r²SCAN run on monoclinic Ca4Cu2Ag5 in P2/m, #10 finished: volume = 22.6 Å³ per atom
r²SCAN run on orthorhombic V2Rh5Ge in Pbam, #55 finished: volume = 13.6 Å³ per atom
r²SCAN run on LuNi2SiH in Cmcm finished: volume = 12.0 Å³ per atom
r²SCAN run on Sc8Ga2Al in Immm finished: volume = 21.6 Å³ per atom